compound, symmetry, theory, resistivity times mean free path along worst axis [×10⁻¹⁶ Ω m²]
hexagonal Ti2PdN, "P63/mmc, no. 194", r²SCAN, 13.4
orthorhombic Zr7Co2Pd2, "Imm2, no. 44", r²SCAN, 37.0
BaSr2Al6, P6/mmm, r²SCAN, 53.4
orthorhombic VRuIrPt, "Pmmm, no. 47", r²SCAN, 12.3